* IrFeSi [Pnma, #62]: r²SCAN plasma frequency 3.78 eV, rms Fermi velocity 3.43 ×10⁵ m/s, resistivity times mean free path 14.2 ×10⁻¹⁶ Ω m², lowest plasma frequency 3.53 eV, highest plasma frequency 4.12 eV, resistivity times mean free path along best axis 11.4 ×10⁻¹⁶ Ω m²